DFT results

With r2SCAN with HSE06 band edges, we obtain for N on Si's site in Ho2Si4CN6 (P21/c) (site 4e at 0.5 0.52 0.25, in the growth that favours it most) (remark: further charges may be stable) a formation energy with Fermi level in mid gap of 8.53 eV.